Calculated properties

1. La2I3Cl3 (space group P-6, no. 174): r2SCAN formation enthalpy -2.26 eV atom⁻¹